Simulation summary

DFT (PBE) gives Ta$_{2}$Se$_{5}$ (I4/mmm) a unit-cell volume (14 atoms) of 559.5 Å³ and a volume per atom of 39.96 Å³.

DFT (PBEsol) predicts that CrAl$_{3}$ (I4/mmm) (remark: not the ground state) has a volume of the conventional unit cell of 111.9 Å³ and a number of formula units Z of 2.

DFT (PBEsol) predicts that Rb$_{2}$Y$_{2}$S$_{3}$O (Pm) has a cell volume (Z = 1) of 196.0 Å³ and a volume per atom of 24.50 Å³.

HISS predicts that Cs$_{4}$K$_{2}$Rb$_{2}$SeS$_{3}$ (Fmm2) has a unit cell volume of 2014 Å³, a number of formula units Z of 4 and a volume per atom of 41.97 Å³.

r2SCAN+rVV10 predicts that YPtAs (P6$_{3}$/mmc) has a cell volume (12 atoms) of 239.3 Å³ and a volume per atom of 19.94 Å³.

hybrid DFT (HSE06) predicts that Sr$_{2}$ScAgTe$_{4}$ (P2/m) has a cell volume of 253.6 Å³ and a number of formula units Z of 1.

DFT (r2SCAN) predicts that double perovskite Sr$_{2}$IrCuO$_{6}$ (remark: not the ground state) has a conventional cell volume of 244.3 Å³, a number of atoms in the cell of 20 and a volume per atom of 12.22 Å³.

DFT (r2SCAN) gives Cu$_{4}$Mn$_{5}$F$_{18}$ (C2) a cell volume of 653.4 Å³ and a number of atoms in the cell of 54.